{"formula": "a-Zr0.5Ti0.33Bi0.17O1.92", "xc": "r²SCAN+rVV10", "remark": "a learned potential made the glass", "constant-volume specific heat (harmonic approximation, 500 K) [J/g·K]": 0.507, "constant-volume specific heat (harmonic approximation, 600 K) [J/g·K]": 0.523}
{"formula": "orthorhombic Zr6GaC4", "sg": "Cmcm", "xc": "DFT (r2SCAN)", "elastic constant C44 [GPa]": 106, "elastic constant C55 [GPa]": 134, "elastic constant C66 [GPa]": 150}